Simulation summary

compound & symmetry & system & functional & remark & result \\
\hline
MgTe & R3̄m & at 300 K & r²SCAN+rVV10 & - & median mean free path of heat-carrying phonons 69 nm; median group speed of heat-conducting phonon modes 1.7 km s⁻¹; median τ_ph (heat carriers) 31 ps \\
MnPdPt₄As & P4/mmm & - & r2SCAN & - & spectral reflectance R(λ) at 450 nm 60 %; spectral reflectance R(λ) at 550 nm 61 %; spectral reflectance R(λ) at 633 nm 63 %; spectral reflectance R(λ) at 650 nm 63 % \\
wurtzite BeS & - & - & r2SCAN & - & root-mean-square displacement of beryllium along the c axis at 298 K 0.084 angstrom; Be RMS displacement ⊥ c at 298 K 0.084 angstrom; root-mean-square displacement of sulfur along the c axis at 298 K 0.069 angstrom; S RMS displacement ⊥ c at 298 K 0.070 angstrom \\
K₂PbBi₂O₆ & C2/m & - & r2SCAN & - & energy above hull (E_hull) 84 meV/atom; cohesive energy per atom 3.67 eV/atom; density 6.41 g/cm^3; DFT+SOC formation energy -1.188 eV/atom \\
Rb₃La₃PuS₈ & R3̄m & - & r²SCAN+rVV10 & - & theoretical minimum direct band gap 1.01 eV \\
ordered In₀.₅Al₀.₅I₂ & P2₁/m & - & r²SCAN+rVV10 & - & elastic stiffness constant C46 -0.5 GPa \\
VAu₄ & I4/mmm & +1.5% biaxial strain in the (001) plane & HSE06 & - & theoretical band-gap energy 0.00 eV \\
NaSbI₄ & C2/m & - & r²SCAN+rVV10 & - & bulk modulus B_0 13 GPa \\
Y₆PtSe₂S₃ & C2/m & - & HSE06 & - & theoretical band gap including spin-orbit coupling 0.00 eV \\
C14H20AuF12N2O2 & P2/c & - & r²SCAN+D3(BJ) & - & density 2.294 g/cm^3; ⟨d_NN⟩ 1.206 angstrom; lattice constant a 12.36 angstrom; unit cell dimension b 6.517 angstrom; c lattice constant 14.04 angstrom; lattice parameter β (conventional cell) 120.5 degrees \\
MgAg3Zn3 & P63/m & - & r2SCAN & - & imaginary dielectric function ε_2 (interband only) at 3 eV 13; imaginary dielectric function ε_2 (interband only) at 5 eV 2.8 \\
stibnite Sb₂S₃ & Pnma & S_Sb defect, site 4c at 0.03 0.25 0.17, in the growth that favours it most & r²SCAN+rVV10 with HSE06 band edges & further charges may be stable & E_form (E_F at midgap) 0.59 eV \\
BaSrSiO4 & P212121 & - & r²SCAN + SOC & - & spin-orbit-induced spin splitting in the valence band 4 meV; conduction-band spin splitting 0.00 meV \\
Ba2NiTeO6 & R-3m & (01-12) surface, ending in Ba over O, from the bulk band edges & r²SCAN+U & - & surface ionization potential (IP) 4.66 eV \\
NaGa₂PaI₈ & P2/m & - & r²SCAN+rVV10 & - & modulus of the gallium nuclear quadrupole coupling e²Qq/h 19.7 MHz; Ga NQR frequency ν_NQR (highest line) 9.97 MHz \\
Cu₆TaVTe₈ & P4̄m2 & - & r²SCAN+rVV10 & - & Pugh's ductility index (B/G) 1.60; longitudinal sound velocity v_L 3.22 km s⁻¹; shear wave velocity 1.88 km s⁻¹; average elastic wave velocity v_m 2.08 km s⁻¹; Debye temperature (Θ_D) 211 K; κ_min 0.45 W m⁻¹ K⁻¹ \\
Li₆NBr₃ & Ibca & Vac_Br defect, site 8d at 0.25 0.23 0 & r²SCAN with HSE06 band edges & - & (+1/0) defect level above the top of the valence band 2.37 eV; (+1/0) defect level below the bottom of the conduction band 1.12 eV; (0/−1) defect level above the top of the valence band 3.10 eV; (0/−1) defect level below the bottom of the conduction band 0.38 eV \\
NbRh₃ & P6₃/mmc & - & r2SCAN & - & imaginary dielectric function ε_2 (interband only) at 3 eV 38; imaginary dielectric function ε_2 (interband only) at 5 eV 10 \\
Ca4S3 & R-3m & (11-20) surface, 9.9 Å film & SevenNet-0 (machine-learned potential) & - & surface energy per unit area 0.59 J m⁻² \\
SrNi₄O₈ & R3̄m & neutral Vac_Sr defect, Sr-rich & r²SCAN+U & - & change in total magnetic moment 0.0 μ_B \\
AlBO₃ & C2/c & - & r2SCAN & - & theoretical band-gap energy 6.72 eV \\
CaZrI₆ & C2/c & - & r²SCAN+rVV10 & - & enthalpy of formation -1.35 eV/atom \\
Cs₂ThCl₆ & P3̄m1 & - & r²SCAN+rVV10 and r²SCAN & - & dimensionless Fröhlich coupling strength for electrons 25.5; mean energy of the longitudinal polar phonons 19 meV \\
Pd₉Ga₂Sn & P4/mmm & - & r2SCAN & - & volume-normalised absorption cross-section of a small spherical particle in water over 400–700 nm 13 μm²/μm³; volume-normalised absorption cross-section of a small spherical particle in water over 700–1350 nm 3.4 μm²/μm³ \\